DFT results

## Hf1 Nb1 Pd1 (P4/nmm)
r2SCAN results
unscreened Drude ħω_p: 4.28 eV
lowest bare plasma energy over all polarisations: 4.02 eV
lowest bulk plasmon energy: 11.14 eV
plasmonic quality factor −ε1/ε2 at 633 nm: 0.01
fraction of incident sunlight absorbed by an opaque specimen: 41 %
daylight transmittance of a 10 nm film: 23 %

## V3Al (P4/mmm)
r2SCAN results
unscreened Drude ħω_p: 2.76 eV
lowest bare plasma energy over all polarisations: 1.49 eV
lowest bulk plasmon energy: 17.72 eV
fraction of incident sunlight absorbed by an opaque specimen: 44 %
daylight transmittance of a 10 nm film: 19 %
width of the hyperbolic frequency range: 0.00 eV

## La2Pt6AlGe (C2/m)
r2SCAN results
unscreened Drude ħω_p: 2.97 eV
lowest bare plasma energy over all polarisations: 2.52 eV
lowest bulk plasmon energy: 11.22 eV
fraction of incident sunlight absorbed by an opaque specimen: 42 %
daylight transmittance of a 10 nm film: 21 %
width of the hyperbolic frequency range: 0.00 eV

## N1 Rh1 Sc3 (Cmcm)
r2SCAN results
unscreened Drude ħω_p: 2.26 eV
lowest bare plasma energy over all polarisations: 1.43 eV
lowest bulk plasmon energy: 11.57 eV
plasmonic quality factor −ε1/ε2 at 633 nm: 0.05
fraction of incident sunlight absorbed by an opaque specimen: 49 %
daylight transmittance of a 10 nm film: 44 %

## Al3 Si2 Zr3 (P-62m)
r2SCAN results
unscreened Drude ħω_p: 2.24 eV
lowest bare plasma energy over all polarisations: 1.61 eV
lowest bulk plasmon energy: 17.09 eV
fraction of incident sunlight absorbed by an opaque specimen: 45 %
daylight transmittance of a 10 nm film: 21 %
width of the hyperbolic frequency range: 0.00 eV

## Sr2Rh6P5 (I4/mmm)
r2SCAN results
unscreened Drude ħω_p: 3.66 eV
lowest bare plasma energy over all polarisations: 2.72 eV
lowest bulk plasmon energy: 17.93 eV
fraction of incident sunlight absorbed by an opaque specimen: 48 %
daylight transmittance of a 10 nm film: 32 %
width of the hyperbolic frequency range: 0.00 eV

## La5MgAl3 (P63/mcm)
r2SCAN results
unscreened Drude ħω_p: 2.19 eV
lowest bare plasma energy over all polarisations: 2.01 eV
lowest bulk plasmon energy: 12.00 eV
plasmonic quality factor −ε1/ε2 at 633 nm: 0.27
fraction of incident sunlight absorbed by an opaque specimen: 38 %
daylight transmittance of a 10 nm film: 21 %

## Ni2 Pd1 Zr1 (P4/mmm)
r2SCAN results
unscreened Drude ħω_p: 2.43 eV
lowest bare plasma energy over all polarisations: 2.12 eV
lowest bulk plasmon energy: 9.78 eV
fraction of incident sunlight absorbed by an opaque specimen: 40 %
daylight transmittance of a 10 nm film: 9 %
width of the hyperbolic frequency range: 0.00 eV

## Br2 Ir1 Th2 (R-3m)
r2SCAN+rVV10 results
unscreened Drude ħω_p: 2.43 eV
lowest bare plasma energy over all polarisations: 0.44 eV
lowest bulk plasmon energy: 4.29 eV
above-plasmon transparency window width: 0.00 eV
fraction of incident sunlight absorbed by an opaque specimen: 66 %
daylight transmittance of a 10 nm film: 63 %

## Cr2Ni9Sn (P4/mmm)
r2SCAN results
unscreened Drude ħω_p: 2.71 eV
lowest bare plasma energy over all polarisations: 2.13 eV
lowest bulk plasmon energy: 12.82 eV
plasmonic quality factor −ε1/ε2 at 633 nm: 0.41
fraction of incident sunlight absorbed by an opaque specimen: 34 %
daylight transmittance of a 10 nm film: 16 %

## LaMgAg2Al (I-4m2)
r2SCAN results
unscreened Drude ħω_p: 4.94 eV
lowest bare plasma energy over all polarisations: 4.03 eV
lowest bulk plasmon energy: 10.99 eV
plasmonic quality factor −ε1/ε2 at 633 nm: 0.69
fraction of incident sunlight absorbed by an opaque specimen: 33 %
daylight transmittance of a 10 nm film: 37 %

## YRhSn (Pnma)
r2SCAN results
unscreened Drude ħω_p: 3.84 eV
lowest bare plasma energy over all polarisations: 2.85 eV
lowest bulk plasmon energy: 14.02 eV
fraction of incident sunlight absorbed by an opaque specimen: 45 %
daylight transmittance of a 10 nm film: 28 %
width of the hyperbolic frequency range: 0.00 eV

## Ga3 Pt1 Sc2 (Pmm2)
r2SCAN results
unscreened Drude ħω_p: 4.47 eV
lowest bare plasma energy over all polarisations: 2.77 eV
lowest bulk plasmon energy: 13.70 eV
plasmonic quality factor −ε1/ε2 at 633 nm: 0.03
fraction of incident sunlight absorbed by an opaque specimen: 41 %
daylight transmittance of a 10 nm film: 26 %

## Ba1 In2 Pd1 Pt1 (P4/nmm)
r2SCAN results
unscreened Drude ħω_p: 4.38 eV
lowest bare plasma energy over all polarisations: 2.89 eV
lowest bulk plasmon energy: 10.23 eV
plasmonic quality factor −ε1/ε2 at 633 nm: 0.66
fraction of incident sunlight absorbed by an opaque specimen: 37 %
daylight transmittance of a 10 nm film: 39 %

## ordered Hf2Se2.5S0.5 (C2/m)
r2SCAN results
unscreened Drude ħω_p: 2.82 eV
lowest bare plasma energy over all polarisations: 0.99 eV
lowest bulk plasmon energy: 1.12 eV
above-plasmon transparency window width: 0.04 eV
fraction of incident sunlight absorbed by an opaque specimen: 55 %
daylight transmittance of a 10 nm film: 27 %

## Ga5 La1 Pt2 (Immm)
r2SCAN results
unscreened Drude ħω_p: 5.04 eV
lowest bare plasma energy over all polarisations: 4.13 eV
lowest bulk plasmon energy: 13.86 eV
plasmonic quality factor −ε1/ε2 at 633 nm: 0.08
fraction of incident sunlight absorbed by an opaque specimen: 39 %
daylight transmittance of a 10 nm film: 19 %

## Al12 Pt7 Sc2 (P-6)
r2SCAN results
unscreened Drude ħω_p: 3.54 eV
lowest bare plasma energy over all polarisations: 2.83 eV
lowest bulk plasmon energy: 18.54 eV
plasmonic quality factor −ε1/ε2 at 633 nm: 0.36
fraction of incident sunlight absorbed by an opaque specimen: 36 %
daylight transmittance of a 10 nm film: 26 %

## Ag9 La3 Zn2 (Immm)
r2SCAN results
unscreened Drude ħω_p: 3.53 eV
lowest bare plasma energy over all polarisations: 3.00 eV
lowest bulk plasmon energy: 10.07 eV
plasmonic quality factor −ε1/ε2 at 633 nm: 0.71
fraction of incident sunlight absorbed by an opaque specimen: 32 %
daylight transmittance of a 10 nm film: 32 %

## ordered Ta1.5Nb0.5Mn (P4/mmm)
r2SCAN results
unscreened Drude ħω_p: 5.13 eV
lowest bare plasma energy over all polarisations: 3.62 eV
lowest bulk plasmon energy: 21.69 eV
fraction of incident sunlight absorbed by an opaque specimen: 39 %
daylight transmittance of a 10 nm film: 15 %
width of the hyperbolic frequency range: 0.00 eV

## Y3Sc3CuTe2 (P-62m)
r2SCAN results
unscreened Drude ħω_p: 2.21 eV
lowest bare plasma energy over all polarisations: 1.39 eV
lowest bulk plasmon energy: 14.00 eV
fraction of incident sunlight absorbed by an opaque specimen: 52 %
daylight transmittance of a 10 nm film: 36 %
width of the hyperbolic frequency range: 0.00 eV

## hafnium tin carbide (R-3m)
r2SCAN results
unscreened Drude ħω_p: 5.34 eV
lowest bare plasma energy over all polarisations: 3.23 eV
lowest bulk plasmon energy: 18.28 eV
fraction of incident sunlight absorbed by an opaque specimen: 44 %
daylight transmittance of a 10 nm film: 30 %
width of the hyperbolic frequency range: 0.00 eV

## Al1 Ge3 La2 Pd4 (P-4m2)
r2SCAN results
unscreened Drude ħω_p: 4.18 eV
lowest bare plasma energy over all polarisations: 2.83 eV
lowest bulk plasmon energy: 12.91 eV
plasmonic quality factor −ε1/ε2 at 633 nm: 0.19
fraction of incident sunlight absorbed by an opaque specimen: 41 %
daylight transmittance of a 10 nm film: 35 %

## Ba2 Ga1 Ge4 Zn3 (P-4m2)
r2SCAN results
unscreened Drude ħω_p: 4.36 eV
lowest bare plasma energy over all polarisations: 0.89 eV
lowest bulk plasmon energy: 12.40 eV
fraction of incident sunlight absorbed by an opaque specimen: 43 %
daylight transmittance of a 10 nm film: 20 %
width of the hyperbolic frequency range: 0.77 eV

## Ir1 Pd1 Rh6 (C2/m)
r2SCAN results
unscreened Drude ħω_p: 6.89 eV
lowest bare plasma energy over all polarisations: 6.52 eV
lowest bulk plasmon energy: 8.89 eV
plasmonic quality factor −ε1/ε2 at 633 nm: 1.1
fraction of incident sunlight absorbed by an opaque specimen: 17 %
daylight transmittance of a 10 nm film: 10 %